Calculated properties

rhombohedral Tm2GeI2 (space group R-3m) | r2SCAN+rVV10 | field gradient Vzz (Ge): 0.27 ×10²¹ V/m² | field gradient's asymmetry (Ge): 0.00 | quadrupole coupling size (Ge): 1.27 MHz | highest NQR line (Ge): 0.212 MHz | field gradient Vzz (I): 0.86 ×10²¹ V/m² | field gradient's asymmetry (I): 0.00
hexagonal WRh3 (space group P63/mmc), Na substituting for W (Na_W), 1 out of 6 | r²SCAN | density of states within about 0.4 eV of the Fermi level: 0.705 states/eV per atom
Cu2AuF8 (space group P-1) | r2SCAN+U+rVV10 | volume: 12.7 Å³ per atom
orthorhombic Ta4CuNiAl4 (space group Amm2) | GGA-PBEsol | lowest optical phonon at the zone centre (negative if imaginary): 84.90 cm⁻¹
tetragonal GdCuAs2 (space group P4/nmm), 155Gd Mössbauer effect | r²SCAN | isomer shift against a source in SmPd3 (Gd): 0.61 mm/s | quadrupole coupling (Gd): 0.97 mm/s | field gradient Vzz (Gd): 2.21 ×10²¹ V/m² | field gradient's asymmetry (Gd): 0.00
TiN (001)–LiF (001) (rock salt structure) interface | r2SCAN+rVV10 with HSE06 band edges | electron barrier: 4.40 eV
monoclinic CsBiGeO4 (space group P21/m) | r²SCAN | volume: 20.1 Å³ per atom
hexagonal Ti4InAlC2 (space group P-6m2) | r²SCAN | resistivity times mean free path along worst axis: 79.1 ×10⁻¹⁶ Ω m²